Simulation summary

r2SCAN+rVV10 gives C5H12CdCl3N in No. 9 an energy of formation of -0.45 eV/atom.
r²SCAN gives LuAl in No. 57 an energy of formation of -0.45 eV/atom.